First-principles data

## CaFePdGe2 in I-4m2
r2SCAN meta-GGA results
distance to the convex hull: 61 meV per atom
cohesive energy (E_coh): 4.22 eV per atom
N(E_F): 0.42 per eV per atom
unrenormalised electronic heat capacity coefficient: 5.00 mJ/(mol K²)
density: 6.35 g/cm³

## TaCr4Al in F-43m
r2SCAN meta-GGA results
distance to the convex hull: 192 meV per atom
cohesive energy (E_coh): 4.18 eV per atom
N(E_F): 0.41 per eV per atom
unrenormalised electronic heat capacity coefficient: 5.82 mJ/(mol K²)
density: 8.81 g/cm³
heat of formation with spin-orbit effects included: 0.068 eV per atom

## Sr3LaIn2 in Pmc21
r2SCAN meta-GGA results
distance to the convex hull: 45 meV per atom
cohesive energy (E_coh): 2.77 eV per atom
N(E_F): 1.10 per eV per atom
unrenormalised electronic heat capacity coefficient: 15.60 mJ/(mol K²)
density: 4.68 g/cm³

## Ti2CrCoPt2Al2 in P-4m2
r2SCAN meta-GGA results
distance to the convex hull: 33 meV per atom
cohesive energy (E_coh): 5.27 eV per atom
N(E_F): 0.37 per eV per atom
unrenormalised electronic heat capacity coefficient: 6.96 mJ/(mol K²)
density: 9.69 g/cm³
heat of formation with spin-orbit effects included: -0.754 eV per atom

## CaCuSi in Imm2
r2SCAN meta-GGA results
distance to the convex hull: 2 meV per atom
cohesive energy (E_coh): 3.98 eV per atom
N(E_F): 0.33 per eV per atom
unrenormalised electronic heat capacity coefficient: 2.34 mJ/(mol K²)
density: 4.00 g/cm³

## Sr2CaAlGe2 in Ibam
r2SCAN meta-GGA results
distance to the convex hull: 117 meV per atom
cohesive energy (E_coh): 3.38 eV per atom
N(E_F): 0.37 per eV per atom
unrenormalised electronic heat capacity coefficient: 5.22 mJ/(mol K²)
density: 3.69 g/cm³

## Sc5IrAl4 in P4/mmm
r2SCAN meta-GGA results
distance to the convex hull: 42 meV per atom
cohesive energy (E_coh): 4.77 eV per atom
N(E_F): 0.39 per eV per atom
unrenormalised electronic heat capacity coefficient: 9.2 mJ/(mol K²)
density: 4.68 g/cm³
heat of formation with spin-orbit effects included: -0.604 eV per atom

## Tb10Mn13C18 in I-43m
r2SCAN meta-GGA results
distance to the convex hull: 0.0 meV per atom
N(E_F): 0.10 per eV per atom
unrenormalised electronic heat capacity coefficient: 9.4 mJ/(mol K²)
density: 7.91 g/cm³
total moment (4f moments not included): 5.03 μB per formula unit

## Ce5PaN6 in C2/m
r2SCAN meta-GGA results
distance to the convex hull: 0.0 meV per atom
cohesive energy (E_coh): 6.33 eV per atom
N(E_F): 0.69 per eV per atom
unrenormalised electronic heat capacity coefficient: 19.4 mJ/(mol K²)
density: 8.63 g/cm³
heat of formation with spin-orbit effects included: -1.753 eV per atom

## HfCo5 in Cmmm
r2SCAN meta-GGA results
distance to the convex hull: 116 meV per atom
cohesive energy (E_coh): 5.05 eV per atom
N(E_F): 0.63 per eV per atom
unrenormalised electronic heat capacity coefficient: 8.88 mJ/(mol K²)
density: 10.72 g/cm³
heat of formation with spin-orbit effects included: -0.058 eV per atom

## IrCuSn4 in I4/mcm
r2SCAN meta-GGA results
distance to the convex hull: 85 meV per atom
cohesive energy (E_coh): 4.07 eV per atom
N(E_F): 0.20 per eV per atom
unrenormalised electronic heat capacity coefficient: 2.82 mJ/(mol K²)
density: 9.92 g/cm³
heat of formation with spin-orbit effects included: -0.054 eV per atom

## CaTcIrSi2 in I-4m2
r2SCAN meta-GGA results
distance to the convex hull: 0.0 meV per atom
cohesive energy (E_coh): 5.76 eV per atom
N(E_F): 0.30 per eV per atom
unrenormalised electronic heat capacity coefficient: 3.60 mJ/(mol K²)
density: 7.49 g/cm³
heat of formation with spin-orbit effects included: -0.789 eV per atom

## Rh14CuZn in P4/mmm
r2SCAN meta-GGA results
distance to the convex hull: 37 meV per atom
cohesive energy (E_coh): 5.11 eV per atom
N(E_F): 1.38 per eV per atom
unrenormalised electronic heat capacity coefficient: 52.2 mJ/(mol K²)
density: 11.97 g/cm³

## Zr2Cu3Ga in Fmmm
r2SCAN meta-GGA results
distance to the convex hull: 73 meV per atom
cohesive energy (E_coh): 4.61 eV per atom
N(E_F): 0.69 per eV per atom
unrenormalised electronic heat capacity coefficient: 9.78 mJ/(mol K²)
density: 7.75 g/cm³

## BaAu2ZnAl in I-4m2
r2SCAN meta-GGA results
distance to the convex hull: 28 meV per atom
cohesive energy (E_coh): 3.39 eV per atom
N(E_F): 0.47 per eV per atom
unrenormalised electronic heat capacity coefficient: 5.50 mJ/(mol K²)
density: 8.98 g/cm³
heat of formation with spin-orbit effects included: -0.620 eV per atom

## ZrPtZn5 in P4/mmm
r2SCAN meta-GGA results
distance to the convex hull: 25 meV per atom
cohesive energy (E_coh): 3.09 eV per atom
N(E_F): 0.30 per eV per atom
unrenormalised electronic heat capacity coefficient: 4.97 mJ/(mol K²)
density: 8.74 g/cm³
heat of formation with spin-orbit effects included: -0.411 eV per atom

## BaAgTe2Se4 in I-42m
r²SCAN+rVV10 results
distance to the convex hull: 53 meV per atom
cohesive energy (E_coh): 3.27 eV per atom
N(E_F): 0.41 per eV per atom
unrenormalised electronic heat capacity coefficient: 7.68 mJ/(mol K²)
density: 5.99 g/cm³
heat of formation with spin-orbit effects included: -0.620 eV per atom

## Cr3Fe4 in I4/mmm
r2SCAN meta-GGA results
distance to the convex hull: 164 meV per atom
cohesive energy (E_coh): 4.00 eV per atom
N(E_F): 1.00 per eV per atom
unrenormalised electronic heat capacity coefficient: 16.59 mJ/(mol K²)
density: 7.37 g/cm³

## Ba2SrGa2 in Immm
r2SCAN meta-GGA results
distance to the convex hull: 57 meV per atom
cohesive energy (E_coh): 2.66 eV per atom
N(E_F): 0.55 per eV per atom
unrenormalised electronic heat capacity coefficient: 6.50 mJ/(mol K²)
density: 4.61 g/cm³

## Y2SiSe in I41/amd
r2SCAN meta-GGA results
distance to the convex hull: 12 meV per atom
cohesive energy (E_coh): 5.39 eV per atom
N(E_F): 0.13 per eV per atom
unrenormalised electronic heat capacity coefficient: 1.24 mJ/(mol K²)
density: 4.79 g/cm³

## Sc2ZrAu6 in C2/m
r2SCAN meta-GGA results
distance to the convex hull: 92 meV per atom
cohesive energy (E_coh): 4.52 eV per atom
N(E_F): 0.34 per eV per atom
unrenormalised electronic heat capacity coefficient: 7.29 mJ/(mol K²)
density: 13.45 g/cm³
heat of formation with spin-orbit effects included: -0.735 eV per atom

## Tl3Cu2HgF9 in P-3m1
r2SCAN meta-GGA results
distance to the convex hull: 32 meV per atom
cohesive energy (E_coh): 3.32 eV per atom
N(E_F): 0.13 per eV per atom
unrenormalised electronic heat capacity coefficient: 4.7 mJ/(mol K²)
density: 8.19 g/cm³
heat of formation with spin-orbit effects included: -1.783 eV per atom

## Hf4Ti2Al3C3 in C2/c
r2SCAN meta-GGA results
distance to the convex hull: 31 meV per atom
cohesive energy (E_coh): 6.47 eV per atom
N(E_F): 0.31 per eV per atom
unrenormalised electronic heat capacity coefficient: 8.9 mJ/(mol K²)
density: 8.22 g/cm³
heat of formation with spin-orbit effects included: -0.769 eV per atom

## MgNbPtCu in F-43m
r2SCAN meta-GGA results
distance to the convex hull: 109 meV per atom
cohesive energy (E_coh): 4.81 eV per atom
N(E_F): 0.22 per eV per atom
unrenormalised electronic heat capacity coefficient: 2.12 mJ/(mol K²)
density: 10.02 g/cm³
heat of formation with spin-orbit effects included: -0.382 eV per atom